DFT results

## BeICl (C2/c, #15)
r2SCAN+rVV10 results
conventional cell volume: 1396 Å³
number of atoms in the cell: 48

## Li2FrP (Pmmn, #59)
r2SCAN meta-GGA results
unit cell volume: 206.1 Å³
number of formula units Z: 2

## MoSr2O5 (P21/c, #14)
r2SCAN+rVV10 results
cell volume: 867.2 Å³
number of formula units Z: 8

## CdLiP (P63mc, #186)
DFT (PBEsol) results
unit cell volume (6 atoms): 108.6 Å³